DFT results

crystal; space group; system; functional; remark; result; lab value
AcMnTeO6; #149; -; PBEsol+SOC; -; "largest spin moment on one atom 3.596 μB; largest orbital moment on one atom, in size 0.019 μB"; -
I4/mmm ZrH2(112) on Fd-3m YNi2(100); -; -; r²SCAN+rVV10; -; "work of separation 2.83 J/m²; shortest distance across 2.19 Å; contact potential 0.32 eV"; -
Yb2CdPb; #225; -; DFT (r2SCAN); -; "nearest neighbours (Yb–Cd) 3.29 Å; nearest neighbours (Yb–Pb) 3.29 Å"; -
GeBi2Te4; #166; +2% biaxial strain parallel to (10-10); DSH; -; theoretical smallest direct gap 1.005 eV; unstrained GeBi2Te4 (R-3m): band gap 0.2 eV (0 K)
SrGaSn; #194; -; DFT (r2SCAN); -; "superconducting temperature at other mu star (0.10) 0.00 K; superconducting temperature at other mu star (0.16) 0.00 K"; -
RbCoBr2F; P21/m; -; r²SCAN+U+rVV10; -; net magnetic moment 0.00 μB/atom; -
V2AuGa; P4/mmm; -; DFT (r2SCAN); -; "permittivity at 633 nm (ε1) 11; permittivity at 633 nm (ε2) 18"; -
wurtz-stannite AgCd2GaSe4; -; -; r²SCAN with spin–orbit coupling; The undoped crystal's own electrons and holes change the coefficient by 10 μV/K or more up to 10¹⁸ per cm³ at 900 K, and the second set's often at heavier doping and lower temperature too. Those values hang on the gap, and on giving electrons and holes the same relaxation time. r2SCAN usually makes a gap too narrow. HSE06 gives these bands a gap of 1.46 eV; "undoped Seebeck coefficient (600 K) -661 μV/K; undoped Seebeck coefficient (900 K) -458 μV/K"; -